Simulation summary

| crystal | space group | functional | result |
|---|---|---|---|
| CsKPdH2 | I4mm | DFT-r2SCAN | unit cell volume (10 atoms) 245.4 Å³ |
| TaZn | P4/nmm | DFT-PBEsol | volume of the conventional unit cell (4 atoms) 65.08 Å³; volume per atom 16.27 Å³ |
| CdCr2SnO6 | R3 | r2SCAN+U | volume of the conventional unit cell (hexagonal axes) 331.8 Å³; number of atoms in the cell 30; volume per atom 11.06 Å³ |
| WZ AlAs | - | DFT-PBEsol | volume of the conventional unit cell 91.65 Å³; number of formula units Z 2; volume per atom 22.91 Å³ |